r2SCAN+U+rVV10 run on TlInVBr6 (P-31c, No. 163) finished: distance to the convex hull = 28 meV/atom, mass density = 4.83 g/cm³, E_form (SOC) = -1.020 eV/atom
r2SCAN+rVV10 run on Rb2Nd2NpS6 (C2/m, No. 12) (remark: 4f levels left out) finished: distance to the convex hull = 22 meV/atom, mass density = 4.34 g/cm³, net magnetic moment excluding 4f moments = 0.00 μB per formula unit
r2SCAN+rVV10 run on CsAgCl4 (C2/c, No. 15) finished: distance to the convex hull = 55 meV/atom, cohesive energy E_c = 2.69 eV/atom, mass density = 3.62 g/cm³
r2SCAN+U run on CuMg2O3 (Immm, No. 71) finished: distance to the convex hull = 66 meV/atom, mass density = 4.74 g/cm³
r2SCAN+U+rVV10 run on Cs2MoBr2F4 (I4/mmm) finished: distance to the convex hull = 10 meV/atom, mass density = 4.47 g/cm³
r2SCAN run on Hf2ON2 (P1, No. 1) finished: distance to the convex hull = 13 meV/atom, cohesive energy E_c = 7.49 eV/atom, mass density = 10.5 g/cm³, E_form (SOC) = -2.453 eV/atom
r2SCAN+U run on ScUF6 (Fm-3m, No. 225) finished: distance to the convex hull = 91 meV/atom, mass density = 4.00 g/cm³
r2SCAN+rVV10 run on Y2S3 (yttrium(III) sulfide) (R-3c, No. 167) finished: distance to the convex hull = 31 meV/atom, cohesive energy E_c = 5.98 eV/atom, mass density = 3.62 g/cm³; vs observed: Y2S3 (P21/m): cohesive energy = 5.91 eV per atom (heats of formation); Y2S3 (δ, P21/m): density = 3.87 g/cm³
r2SCAN+U run on Na2CeCoF8 (P2/m, No. 10) finished: distance to the convex hull = 80 meV/atom, mass density = 4.28 g/cm³
r2SCAN+U run on NaYPuCl6 (P-31c, No. 163) finished: distance to the convex hull = 21 meV/atom, mass density = 3.65 g/cm³
r2SCAN run on SbOCl (antimonyl chloride) (P21/c, No. 14) finished: distance to the convex hull = 0.0 meV/atom, cohesive energy E_c = 3.52 eV/atom, mass density = 4.17 g/cm³, E_form (SOC) = -1.277 eV/atom; vs observed: density = 4.31 g/cm³, formation enthalpy = -374 kJ/mol (monoclinic)
r2SCAN run on La3PuO4Cl4 (Pmm2) finished: distance to the convex hull = 4 meV/atom, cohesive energy E_c = 6.04 eV/atom, mass density = 6.20 g/cm³, E_form (SOC) = -3.392 eV/atom
r2SCAN+U run on Ba2CaMnFe2F14 (C2/c) finished: distance to the convex hull = 0.0 meV/atom, mass density = 4.48 g/cm³
r2SCAN run on Ba8Au2Sb (Cm, No. 8) finished: distance to the convex hull = 94 meV/atom, cohesive energy E_c = 2.86 eV/atom, mass density = 4.97 g/cm³, E_form (SOC) = -0.529 eV/atom
r2SCAN+rVV10 run on Rb4Ce3YSe8 (R-3m, No. 166) finished: distance to the convex hull = 4 meV/atom, cohesive energy E_c = 4.66 eV/atom, mass density = 4.78 g/cm³
r2SCAN+rVV10 run on Cs2PdAs2 (Cmcm) finished: distance to the convex hull = 0.0 meV/atom, cohesive energy E_c = 3.08 eV/atom, mass density = 5.23 g/cm³